Calculated properties

1. Zr3CuAl3Ge2 (space group P-62m): r2SCAN meta-GGA interband ε2 (0.5 eV) 51, interband ε2 (0.75 eV) 49, interband ε2 (1 eV) 41, interband ε2 (1.25 eV) 28, interband ε2 (1.5 eV) 26, interband ε2 (2 eV) 24